DFT results

Formula & Space group & Functional & Result \\
\hline
DyPdGe & Imm2 & DFT-r2SCAN & volume of the conventional unit cell (36 atoms) 694.4 Å³ \\
MgSc$_{2}$SiO$_{6}$ & I4/m & MACE-MPA-0 (machine-learned potential) & volume of the conventional unit cell (Z = 2) 195.4 Å³; volume per atom 9.772 Å³ \\
B2 NiMn & Pm$\bar{3}$m & MACE-MPA-0 (machine-learned potential) & volume of the conventional unit cell 25.26 Å³; number of formula units Z 1 \\
W2Mo7Se4S62 & C2 & HSE06+D3 & volume of the conventional unit cell 3604 Å³; number of formula units Z 2 \\
Y2Sc3N5 & R-3m & PET-OMat-S (machine-learned potential) & volume of the conventional unit cell (hexagonal axes) 383.7 Å³; number of formula units Z 3; volume per atom 12.79 Å³ \\
Rb$_{2}$ClI & R$\bar{3}$m & DFT (LDA) & volume of the conventional unit cell (hexagonal axes) 459.1 Å³; number of formula units Z 3 \\
36H-SiC & - & r²SCAN+rVV10 & volume of the conventional unit cell 741.6 Å³; number of formula units Z 36; volume per atom 10.30 Å³ \\
In$_{4}$Ga$_{4}$P$_{2}$Sb$_{3}$As$_{3}$ & C2 & DFT-PBE & volume of the conventional unit cell (32 atoms) 899.4 Å³; volume per atom 28.11 Å³ \\
RhBiS & P213 & r²SCAN+SOC & volume of the conventional unit cell (12 atoms) 236.5 Å³ \\
Cu$_{3}$CdTi$_{4}$O$_{12}$ & Im$\bar{3}$ & DFT-HSE06 & volume of the conventional unit cell (40 atoms) 400.8 Å³ \\
chalcopyrite CuAlS$_{2}$ & - & DFT (LDA) & volume of the conventional unit cell (16 atoms) 283.8 Å³; volume per atom 17.74 Å³ \\
GeHf$_{3}$O$_{8}$ & P3 & DFT-PBEsol & volume of the conventional unit cell (12 atoms) 319.3 Å³ \\